[HSE] Sc2Ni6Si, (0001) film, about 11 Å thick (on the ordered crystal's own axes), with Fe for the outermost Ni: density of states within about 0.2 eV of the Fermi level = 0.338 states/eV per atom, spin polarisation near the Fermi level = -7.30 %, largest spin moment on one atom = 3.030 μB
[r²SCAN+rVV10] monoclinic rubidium lanthanum tin selenide RbLaSnSe3 (P21/m): volume = 35 Å³ per atom